compound; space group; system; method; result
LaPtIn; P-62m; neutral indium vacancy, In-rich; r2SCAN meta-GGA; formation energy E_f 1.80 eV
Sc6RuSn2; P-62m; -; r2SCAN meta-GGA; Ru atomic magnetic moment μ(Ru) -0.09 μ_B